{"compound": "Ir4YSi2", "space_group": "P42/mnm, No. 136", "method": "r²SCAN", "Y 4d electron count per atom (filled states)": 2.2, "normalized first moment of the occupied Y 4d projected density of states about EF [eV]": -3.26, "Ir 5d electron count per atom (filled states)": 8.0, "normalized first moment of the occupied Ir 5d projected density of states about EF [eV]": -3.54, "Si 3p electron count per atom (filled states)": 2.8, "normalized first moment of the occupied Si 3p projected density of states about EF [eV]": -4.80}
{"compound": "ordered Sc2AsSe0.5S0.5", "space_group": "P2/m, No. 10", "method": "r²SCAN", "Sc 3d electron count per atom (filled states)": 1.9, "normalized first moment of the occupied Sc 3d projected density of states about EF [eV]": -3.37, "As 4s electron count per atom (filled states)": 1.6, "normalized first moment of the occupied As 4s projected density of states about EF [eV]": -11.66, "As 4p electron count per atom (filled states)": 4.1, "normalized first moment of the occupied As 4p projected density of states about EF [eV]": -3.49}
{"compound": "CoRbTeO6", "space_group": "P312, No. 149", "method": "r2SCAN+U", "Te 5p electron count per atom (filled states)": 1.2, "occupied Te 5p band centre relative to the VBM [eV]": -4.86, "O 2p electron count per atom (filled states)": 4.9, "occupied O 2p band centre relative to the VBM [eV]": -2.23}
{"compound": "Sr3Ba2Si4", "space_group": "P21/c, No. 14", "method": "r²SCAN", "Ba 5p electron count per atom (filled states)": 6.0, "normalized first moment of the occupied Ba 5p projected density of states about EF [eV]": -13.71, "Si 3p electron count per atom (filled states)": 3.8, "normalized first moment of the occupied Si 3p projected density of states about EF [eV]": -1.50}
{"compound": "LaRhIn4", "space_group": "Pmma", "method": "r²SCAN", "La 5d electron count per atom (filled states)": 2.2, "normalized first moment of the occupied La 5d projected density of states about EF [eV]": -2.61, "La 4f electron count per atom (filled states)": 0.2, "normalized first moment of the occupied La 4f projected density of states about EF [eV]": -1.69, "Rh 4d electron count per atom (filled states)": 8.4, "normalized first moment of the occupied Rh 4d projected density of states about EF [eV]": -2.94}
{"compound": "Ba2InN", "space_group": "Cmcm", "method": "r2SCAN+rVV10", "Ba 5p electron count per atom (filled states)": 5.9, "normalized first moment of the occupied Ba 5p projected density of states about EF [eV]": -12.97, "In 5s electron count per atom (filled states)": 1.5, "normalized first moment of the occupied In 5s projected density of states about EF [eV]": -4.90, "In 5p electron count per atom (filled states)": 2.2, "normalized first moment of the occupied In 5p projected density of states about EF [eV]": -1.21}
{"compound": "Zn2Pd5As", "space_group": "Pbam, No. 55", "method": "r²SCAN", "As 4p electron count per atom (filled states)": 3.5, "normalized first moment of the occupied As 4p projected density of states about EF [eV]": -5.03}
{"compound": "Au4Rb7Br", "space_group": "Cm, No. 8", "method": "r²SCAN", "Rb 4p electron count per atom (filled states)": 6.0, "normalized first moment of the occupied Rb 4p projected density of states about EF [eV]": -13.26, "Au 5d electron count per atom (filled states)": 9.9, "normalized first moment of the occupied Au 5d projected density of states about EF [eV]": -4.18, "Br 4p electron count per atom (filled states)": 5.8, "normalized first moment of the occupied Br 4p projected density of states about EF [eV]": -4.95}
{"compound": "CaNF", "space_group": "C2/m", "method": "r²SCAN", "N 2p electron count per atom (filled states)": 3.8, "occupied N 2p band centre relative to the VBM [eV]": -4.95, "F 2p electron count per atom (filled states)": 5.8, "occupied F 2p band centre relative to the VBM [eV]": -6.28}
{"compound": "RhFeCoS4", "space_group": "P4122, No. 91", "method": "r²SCAN", "Co 3d electron count per atom (filled states)": 7.5, "normalized first moment of the occupied Co 3d projected density of states about EF [eV]": -2.61, "Fe 3d electron count per atom (filled states)": 6.1, "normalized first moment of the occupied Fe 3d projected density of states about EF [eV]": -4.63, "Rh 4d electron count per atom (filled states)": 7.8, "normalized first moment of the occupied Rh 4d projected density of states about EF [eV]": -2.93}
{"compound": "Pb2O5Se", "space_group": "C2/m, No. 12", "method": "r²SCAN", "Pb 6s electron count per atom (filled states)": 1.8, "occupied Pb 6s band centre relative to the VBM [eV]": -5.24, "Pb 6p electron count per atom (filled states)": 0.9, "occupied Pb 6p band centre relative to the VBM [eV]": -2.77, "Se 4p electron count per atom (filled states)": 1.4, "occupied Se 4p band centre relative to the VBM [eV]": -6.04}
{"compound": "BaMnP2Se8", "space_group": "P-3", "method": "r2SCAN+rVV10", "Ba 5p electron count per atom (filled states)": 6.0, "normalized first moment of the occupied Ba 5p projected density of states about EF [eV]": -12.65, "Mn 3d electron count per atom (filled states)": 5.4, "normalized first moment of the occupied Mn 3d projected density of states about EF [eV]": -3.44, "P 3p electron count per atom (filled states)": 3.0, "Se 4p electron count per atom (filled states)": 4.5}
{"compound": "Cu2CdGeTe2Se2", "space_group": "Fmm2", "method": "r2SCAN+rVV10", "Ge 4p electron count per atom (filled states)": 2.3, "Te 5s electron count per atom (filled states)": 1.8, "normalized first moment of the occupied Te 5s projected density of states about EF [eV]": -11.82, "Te 5p electron count per atom (filled states)": 4.6, "normalized first moment of the occupied Te 5p projected density of states about EF [eV]": -3.31, "Se 4p electron count per atom (filled states)": 4.7}
{"compound": "Au2Sr4Ba", "space_group": "P21/m, No. 11", "method": "r²SCAN", "Ba 5p electron count per atom (filled states)": 6.0, "normalized first moment of the occupied Ba 5p projected density of states about EF [eV]": -14.75, "Au 5d electron count per atom (filled states)": 9.9, "normalized first moment of the occupied Au 5d projected density of states about EF [eV]": -4.75}
{"compound": "PtCOI2", "space_group": "C2/c, No. 15", "method": "r2SCAN+rVV10", "I 5p electron count per atom (filled states)": 5.2, "occupied I 5p band centre relative to the VBM [eV]": -1.91}
{"compound": "AlK3Sb2", "space_group": "Ibam, No. 72", "method": "r2SCAN+rVV10", "K 3p electron count per atom (filled states)": 6.0, "occupied K 3p band centre relative to the VBM [eV]": -14.77, "Al 3p electron count per atom (filled states)": 2.0, "Sb 5s electron count per atom (filled states)": 1.6, "occupied Sb 5s band centre relative to the VBM [eV]": -8.25, "Sb 5p electron count per atom (filled states)": 4.3}
{"compound": "full-Heusler InTiNi2", "method": "r²SCAN", "In 5p electron count per atom (filled states)": 2.8, "normalized first moment of the occupied In 5p projected density of states about EF [eV]": -3.46}
{"compound": "MgMnGeO4", "space_group": "Imma", "method": "r2SCAN+U", "O 2p electron count per atom (filled states)": 5.2, "occupied O 2p band centre relative to the VBM [eV]": -4.85}
{"compound": "CuMnLaC", "space_group": "P4/nmm, No. 129", "method": "r²SCAN", "Cu 3d electron count per atom (filled states)": 9.7, "normalized first moment of the occupied Cu 3d projected density of states about EF [eV]": -3.11, "C 2p electron count per atom (filled states)": 3.4, "normalized first moment of the occupied C 2p projected density of states about EF [eV]": -3.52}
{"compound": "Au2CuLa", "space_group": "C2/c, No. 15", "method": "r²SCAN", "La 5d electron count per atom (filled states)": 2.3, "normalized first moment of the occupied La 5d projected density of states about EF [eV]": -2.81, "La 4f electron count per atom (filled states)": 0.2, "normalized first moment of the occupied La 4f projected density of states about EF [eV]": -2.65, "Cu 3d electron count per atom (filled states)": 9.7, "normalized first moment of the occupied Cu 3d projected density of states about EF [eV]": -2.85}
{"compound": "Sn2Pd4YLa", "space_group": "R-3m, No. 166", "method": "r²SCAN", "Pd 4d electron count per atom (filled states)": 9.3, "normalized first moment of the occupied Pd 4d projected density of states about EF [eV]": -3.25, "Sn 5s electron count per atom (filled states)": 1.3, "normalized first moment of the occupied Sn 5s projected density of states about EF [eV]": -7.94, "Sn 5p electron count per atom (filled states)": 2.9, "normalized first moment of the occupied Sn 5p projected density of states about EF [eV]": -2.97}
{"compound": "Ni2AsS2", "space_group": "P63/mmc, No. 194", "method": "r2SCAN+rVV10", "Ni 3d electron count per atom (filled states)": 8.7, "normalized first moment of the occupied Ni 3d projected density of states about EF [eV]": -2.53, "As 4s electron count per atom (filled states)": 1.7, "normalized first moment of the occupied As 4s projected density of states about EF [eV]": -11.78, "As 4p electron count per atom (filled states)": 3.5, "normalized first moment of the occupied As 4p projected density of states about EF [eV]": -4.61}
{"compound": "PrHSe2O6", "space_group": "Pca21, No. 29", "method": "r2SCAN+rVV10", "O 2p electron count per atom (filled states)": 4.8, "occupied O 2p band centre relative to the VBM [eV]": -2.67}
{"compound": "Co3La2", "space_group": "Cmce, No. 64", "method": "r²SCAN", "La 5d electron count per atom (filled states)": 2.5, "normalized first moment of the occupied La 5d projected density of states about EF [eV]": -2.18, "La 4f electron count per atom (filled states)": 0.2, "normalized first moment of the occupied La 4f projected density of states about EF [eV]": -1.63, "Co 3d electron count per atom (filled states)": 7.8, "normalized first moment of the occupied Co 3d projected density of states about EF [eV]": -2.43}